First-principles data

r2SCAN predicts that GaIn6Sn5 in No. 71 has a conventional cell volume (Z = 2) of 641.5 Å³ and a volume per atom of 26.73 Å³.

r2SCAN predicts that O4OsRb4 in No. 87 has a cell volume of 374.4 Å³, a number of formula units Z of 2 and a volume per atom of 20.80 Å³.

r2SCANh predicts that Mg2N2Sr in No. 164 has a unit-cell volume (5 atoms) of 71.20 Å³.

r2SCAN+rVV10 predicts that BaGa2H2 in No. 164 has a cell volume (Z = 1) of 85.88 Å³.

PET-MAD-S 1.6 (machine-learned potential) predicts that Ru6VW in No. 187 has a conventional cell volume of 110.2 Å³ and a number of formula units Z of 1.

r2SCANh predicts that AsGe23O48 in No. 5 has a volume of the unit cell (144 atoms) of 1964 Å³.

r2SCAN predicts that HfSiY in No. 129 has a cell volume (6 atoms) of 134.6 Å³.

PBEsol predicts that BiS2 in C2/m has a volume of the unit cell (Z = 8) of 556.0 Å³.

PET-OMat-S (machine-learned potential) gives Mg3Sn in No. 221 a cell volume (Z = 1) of 89.94 Å³.

r2SCAN predicts that Sr3Ni2Rh7 in R-3m has a unit-cell volume (hexagonal axes, Z = 3) of 634.0 Å³ and a volume per atom of 17.61 Å³.

HSE06 gives Cu2Mg2Sr in No. 139 a cell volume V (Z = 2) of 228.7 Å³.

SevenNet-0 (machine-learned potential) gives Ag2P2Sn in No. 164 a volume of the conventional unit cell of 103.1 Å³, a number of formula units Z of 1 and a volume per atom of 20.62 Å³.

MACE-MPA-0 (machine-learned potential) predicts that MoNi3 in No. 59 has a unit cell volume (8 atoms) of 95.82 Å³.

PBEsol gives RuSc4 in No. 87 a unit cell volume of 207.5 Å³ and a number of formula units Z of 2.

PET-OMat-S (machine-learned potential) gives Al2Co2IrNiTi2 in No. 115 a unit cell volume of 104.7 Å³ and a number of atoms in the cell of 8.

r2SCAN gives Ti3GaN in Cmcm a unit cell volume (Z = 4) of 270.8 Å³ and a volume per atom of 13.54 Å³.